Simulation summary

1. triclinic C₅H₂N₃Cl (No. 1): r²SCAN+D4 total spin moment per formula unit 0.00 μB
2. hexagonal BLi₆N₃ (No. 176): r2SCAN total spin moment per formula unit 0.00 μB
3. cubic chromium germanide (Cr₃Ge) (No. 225): HSE06 (remark: another spin order may be lower) total spin moment per formula unit 2.00 μB
4. FePtSi2 (Pmn21): PBEsol (remark: the magnetic order is undecided) total spin moment per formula unit 0.00 μB
5. h-yttrium manganite (No. 185): HSE06 total spin moment per formula unit 1.33 μB
6. Ti8TaBi2 (C2/m): r2SCAN total spin moment per formula unit 0.00 μB
7. cubic Fe-Co-Pb compound FeCo₂Pb (No. 225): PBEsol+SOC total spin moment per formula unit 5.70 μB
8. BaIn6 (Cmmm): r2SCAN total spin moment per formula unit 0.00 μB
9. Ti47ReIn16 (Cm): r2SCAN (remark: the magnetic order is undecided) total spin moment per formula unit 2.66 μB
10. rhombohedral barium lutetium zirconium nitride (BaLu₃ZrN₅) (No. 160): r2SCAN total spin moment per formula unit 0.00 μB
11. trigonal manganese(III) chloride (No. 153): r²SCAN+rVV10 (remark: not the ground state) total spin moment per formula unit 4.0 μB
12. tetragonal calcium ruthenium niobium oxide (Ca₂RuNbO₆) (No. 87): LDA (remark: another spin order may be lower) total spin moment per formula unit 1.02 μB